Simulation summary

Ti6Mn5Ru in Immm | r2SCAN | partial DOS of Ti 3d states at EF per eV and Ti atom: 0.54 | partial DOS of Mn 3d states at EF per eV and Mn atom: 0.89 | partial DOS of Ru 4d states at EF per eV and Ru atom: 0.21